RhHg [Pm-3m]; r²SCAN; density ρ 15.01 g/cm³; atomization energy per atom 2.81 eV per atom; N(E_F) 0.854 per eV per atom
rhodium orthovanadate (RhVO4) [Cm]; r²SCAN; density ρ 5.94 g/cm³; atomization energy per atom 5.41 eV per atom
bismuth tellurium bromide (BiTeBr) [P3m1]; r²SCAN+rVV10; density ρ 6.57 g/cm³; decomposition energy ΔE_d (compound minus competing phases) -38 meV/atom; atomization energy per atom 2.73 eV per atom [measured: density = 6.65 g/cm³]
Rb2CuAlSb2 [Pmmn]; r²SCAN+rVV10; density ρ 4.29 g/cm³; atomization energy per atom 2.89 eV per atom
half-Heusler HoPdBi; GGA-PBE; density ρ 10.58 g/cm³; decomposition energy ΔE_d (compound minus competing phases) -145 meV/atom; N(E_F) 0.019 per eV per atom
ThBi2 [P4/nmm]; r²SCAN; density ρ 11.16 g/cm³; decomposition energy ΔE_d (compound minus competing phases) -49 meV/atom; atomization energy per atom 4.18 eV per atom; N(E_F) 0.37 per eV per atom
RbS [P-62m]; r²SCAN+rVV10; density ρ 2.88 g/cm³; decomposition energy ΔE_d (compound minus competing phases) -33 meV/atom; atomization energy per atom 3.06 eV per atom [measured: RbS (phase not stated): density = 2.79 g/cm³]
LiTaOS [R-3m]; r²SCAN; density ρ 7.93 g/cm³; decomposition energy ΔE_d (compound minus competing phases) 146 meV/atom; atomization energy per atom 5.70 eV per atom